We ran DFT-PBEsol on cubic spinel zinc thioaluminate and found that its unit-cell volume (Z = 8) is 993.0 Å³.